Simulation summary

compound & space group & case & functional & AMSET input static dielectric constant ε_0 & effective polar optical phonon energy ħω_po [meV] \\
\hline
orthorhombic HfSnTe₃ & Fddd & temperature: 600, bands: hse06, carriers: holes, doping: 19 & phonons at Γ and the response to a field (r2SCAN) & 29.8 & 16 \\
orthorhombic TlIn₃S₃ & Pnnm & temperature: 300, bands: hse06, carriers: electrons, doping: 19 & phonons at Γ and the response to a field (r2SCAN+rVV10) & 19.7 & 23 \\
orthorhombic Ba₂ZnSb₂ & Ibam & - & phonons at Γ and the response to a field (r2SCAN) & 19.2 & 17 \\
rhombohedral RhTe₆I₃ & R3̄c & - & phonons at Γ and the response to a field (r2SCAN+rVV10) & 23.6 & 14 \\
LiSrSb & Pnma & - & phonons at Γ and the response to a field (r2SCAN) & 16.7 & 21 \\
tetragonal Cu₂CdSiTe₄ & I4̄ & temperature: 600, bands: hse06, carriers: electrons, doping: 19 & phonons at Γ and the response to a field (r2SCAN) & 13.0 & 20 \\
monoclinic AuAsTe & C2/c & temperature: 600, bands: hse06, carriers: holes, doping: 19 & phonons at Γ and the response to a field (r2SCAN+rVV10) & 32.1 & 15 \\
tetragonal Ga₂MoO₆ & P4₂/mnm & - & phonons at Γ and the response to a field (r2SCAN) & 48.5 & 65 \\
NiAs-type MgTe & - & - & phonons at Γ and the response to a field (r2SCAN+rVV10) & 17.6 & 33 \\